Compound; Symmetry; Case; Functional; Result
BaSr2Bi2O6; I4/mmm; -; DFT (r2SCAN); volume per atom 18.4 Å^3/atom
C13H10N4O4; P-1; -; r2SCAN+rVV10; "distance between the nearest hydrogen and nitrogen atoms 1.03 Å; distance between the nearest carbon and hydrogen atoms 1.08 Å; distance between the nearest oxygen and nitrogen atoms 1.23 Å; distance between the nearest carbon and nitrogen atoms 1.29 Å"
YbAg3Al2; Cmmm; -; DFT (r2SCAN); "Yb 5d partial density of states at the Fermi level per eV per Yb atom 0.51; Yb 4f partial density of states at the Fermi level per eV per Yb atom 1.69; Ag 4d partial density of states at the Fermi level per eV per Ag atom 0.044; Al 3p partial density of states at the Fermi level per eV per Al atom 0.34"
rubidium triiodide (RbI3); Pnma; calculated at 300 K; r2SCAN+rVV10; "κ_ph ∥ a 0.30 W/mK; lattice thermal conductivity along the b axis 0.23 W/mK; LTC along the c-axis 0.28 W/mK"